First-principles data

Task: estimate the DFT-r2SCAN result for tetragonal Nb5AlSn2 [#140].
Answer: unit-cell volume (Z = 4) 591.0 Å³

Q: What does rigid-ion Morse (force field) give for tetragonal calcium titanate perovskite?
A: The conventional cell volume is 225.6 Å³, the number of formula units Z is 4 and the volume per atom is 11.28 Å³.

Task: estimate the DFT-r2SCAN result for cubic Ni21InB20 [#221].
Answer: conventional cell volume (Z = 1) 359.9 Å³

Q: What does DFT-r2SCAN give for monoclinic InAg2AuO2 [#11]?
A: The cell volume V is 227.9 Å³ and the number of atoms in the cell is 12.

Task: estimate the DFT-PBEsol result for CoNiAl6 [R3m].
Answer: unit cell volume (hexagonal axes, Z = 3) 344.0 Å³

Q: What does DFT-PBEsol give for Hg2SSe [Cm]?
A: The cell volume is 218.0 Å³ and the number of formula units Z is 2.

Q: What does DFT-PBEsol give for Ba4Zn2In [R-3m]?
A: The volume of the unit cell (hexagonal axes, Z = 3) is 792.3 Å³.

Task: estimate the DFT-r2SCAN result for cubic dizirconium carbide [#227].
Answer: unit cell volume (Z = 16) 838.1 Å³